First-principles data

[r2SCAN meta-GGA] Pd₂SnGe (space group Pbcm, #57): unit-cell volume = 291.7 Å³, number of formula units Z = 4
[r2SCAN meta-GGA] V5CP2 (space group Pbam): unit-cell volume (Z = 2) = 185.4 Å³
[r2SCAN meta-GGA] CsCaP (space group P4/nmm, #129): unit-cell volume (Z = 2) = 209.3 Å³, volume per atom = 34.88 Å³
[r2SCAN meta-GGA] Ca₂Pt₂Cd (space group Immm, #71): unit-cell volume (10 atoms) = 222.7 Å³
[optB88-vdW] ScAg₂ (space group I4/mmm, #139): unit-cell volume (Z = 2) = 112.5 Å³
[SevenNet-0+D3(BJ) (machine-learned potential)] lithium metagallate (space group Pna2₁, #33): unit-cell volume = 173.9 Å³, number of atoms in the cell = 16
[PET-OMAD-S (machine-learned potential)] Li₂MgSi₂O₆ (space group R3̄, #148): unit-cell volume (hexagonal axes) = 327.0 Å³, number of formula units Z = 3, volume per atom = 9.910 Å³
[rSCAN] YSc₂AlN₄ (space group Cmmm, #65): unit-cell volume = 182.5 Å³, number of formula units Z = 2, volume per atom = 11.40 Å³